DFT (r2SCAN) gives rock-salt HfC in Fm-3m a total magnetic moment per formula unit of 0.00 μB.

DFT (r2SCAN) predicts that Ti₃B₅C in P6̄2m has a net moment of 0.00 μB/formula unit.

DFT (r2SCAN) gives NaCa₃SnSb in Pmn2₁ a net magnetic moment of 0.00 μB/formula unit.

DFT (r2SCAN) predicts that Ba₂BiRhO₆ in Fm3̄m has a net moment per formula unit of 1.93 μB.

optB88-vdW predicts that Fe₂BiNbO₆ in R3 (remark: another spin order may be lower) has a magnetic moment of 8.0 μB per formula unit.

DFT (PBEsol) predicts that Zr2AlN in P63/mmc has a total magnetic moment of 0.00 μB/formula unit.

LDA+U predicts that MgNdPtGe2 in I-4m2 (remark: another spin order may be lower) has a net magnetic moment of 3.49 μB per formula unit.

DFT (PBEsol) gives Cr₃PtN in P4̄m2 a net magnetic moment of 0.00 μB/formula unit.

r2SCAN+rVV10 predicts that Ba₄Be₃SiO₆N₂ in Pmna has a net moment of 0.00 μB/formula unit.

DFT (PBEsol) gives ScBiFe2O6 in R3 (remark: other calculations of this phase find no net moment) a total magnetic moment of 6.0 μB/formula unit.

DFT (r2SCAN) predicts that Sc₆IrTe₂ in P6̄2m (remark: the magnetic order is undecided) has a magnetic moment of 0.82 μB/formula unit.

DFT (r2SCAN) predicts that Tl₂Zn₃F₈ in C2/m has a magnetic moment per formula unit of 0.00 μB.

DFT (r2SCAN) predicts that LaIrPb in P6̄2m has a magnetic moment of 0.00 μB per formula unit.

r2SCAN+rVV10 predicts that Rb₂AsS₃ in C2/m has a total magnetic moment of 0.00 μB per formula unit.

hybrid DFT (HSE06) predicts that Rb₆Fe₂O₅ in Cm has a magnetic moment of 0.00 μB/formula unit.

DFT (r2SCAN) gives LuSc(BO3)2 in R-3 a total magnetization of 0.00 μB per formula unit.

DFT (r2SCAN) predicts that SrAu2O2 in I41/amd has a total magnetic moment of 0.00 μB per formula unit.

r2SCAN+U+rVV10 gives CsAgCuCl4 in P21/m a total magnetization per formula unit of 0.00 Bohr magnetons.

r2SCAN+U gives FeTiSiO₅ in C2/c a net magnetic moment of 0.00 μB/formula unit.

r2SCAN+rVV10 predicts that Co₂Ir₄GaAl in P4/mmm (remark: another spin order may be lower) has a magnetic moment of 5.85 μB/formula unit.

DFT (r2SCAN) gives Fe₂GaGe in P4/mmm a total magnetization per formula unit of 0.00 Bohr magnetons.

DFT (r2SCAN) gives ZnGeO₃ in P1 a total magnetic moment of 0.00 μB per formula unit.

LAK gives Pb₂FeTaO₆ in Pmm2 (remark: not the ground state) a magnetic moment of 5.0 μB/formula unit.

DFT (r2SCAN) gives LiSi₅C₅ in P3m1 a total magnetic moment of 0.00 μB/formula unit.